DFT results

| crystal | space group | system | theory | remark | heat of formation [eV/atom] |
|---|---|---|---|---|---|
| Bi2HfF11 | Ibam, No. 72 | - | r²SCAN | - | -2.90 |
| SrSnHgO2Cl2 | Cm | - | PBEsol+D3(BJ) | doubtful: it includes the strain energy of another functional's geometry | -1.66 |
| FeGeF7 | Imma, No. 74 | - | r2SCAN+U+rVV10 | - | -2.59 |
| Tl2Pb2NpO6 | C2/m, No. 12 | - | r2SCAN+U | - | -1.73 |
| Ta4V2MnFe | P4/mmm, No. 123 | - | r²SCAN | doubtful: it includes the strain energy of another functional's geometry | -0.04 |
| GdFe0.75V0.25O3 | Pnma, No. 62 | randomly mixed alloy | r2SCAN+U | - | -2.92 |
| Mn4ZnGaC2 | P-6m2 | - | r²SCAN | - | -0.13 |
| Hf2TiN3 | I4/mmm, No. 139 | - | OFR2 | - | -1.98 |
| K2HgCl4 | C2/m | - | r²SCAN | - | -1.62 |
| Li2MgGeS4 | I-4, No. 82 | - | r2SCAN+SOC | - | -1.22 |
| Co2Fe0.25Mn0.75Al | Fm-3m, No. 225 | randomly mixed alloy | r²SCAN | - | -0.37 |
| TaW2N3 | R32, No. 155 | - | rSCAN | doubtful: it includes the strain energy of another functional's geometry | -0.61 |
| Zr2Co12Si7 | P-6 | - | r²SCAN | - | -0.49 |
| Si (silicon) | - | - | r²SCAN | - | 0.00 |
| CuHg2GaTeS3 | P1 | - | GAM | - | -0.18 |
| CdMoF6 | R-3, No. 148 | - | r2SCAN+U | - | -2.64 |
| RbTa(PO4)2 | C2/m, No. 12 | - | r2SCAN+rVV10 | - | -2.70 |
| Ta2Te | P4/nmm, No. 129 | - | LDA | doubtful: it includes the strain energy of another functional's geometry | -0.22 |
| Co2SiGe2 | P-3m1 | - | LDA | - | -0.23 |
| CsRb3Te3S3 | P1, No. 1 | - | r2SCAN+rVV10 | - | -0.96 |
| Cr3(PO4)2 (chromium(II) phosphate) | P21/c, No. 14 | - | r2SCAN+U | - | -2.29 |
| SrCoGe | I41md, No. 109 | - | r²SCAN | - | -0.23 |
| FeNi | P4/nmm | - | r²SCAN | - | -0.03 |
| Ca3C3I2 | Cmcm | - | r²SCAN | - | -0.79 |
| KCeVO5 | C2/c, No. 15 | - | r²SCAN | - | -2.94 |
| Zn6S3Se2Te | P3m1, No. 156 | - | GGA-PBEsol | - | -0.66 |
| In2Ga2PSb3 | R3m, No. 160 | - | r²SCAN | - | -0.21 |
| La8CoIrAu2 | P2/m | - | r²SCAN | - | -0.42 |
| Nd3In2Al3O12 | Ia-3d | - | r²SCAN | - | -3.14 |
| K2LiAlP2 | Ibam, No. 72 | - | HSE06 | - | -0.73 |
| BaMgAuGa2 | Imm2, No. 44 | - | r²SCAN | - | -0.56 |
| HfWN2 | P4/mmm | - | r²SCAN | - | -0.83 |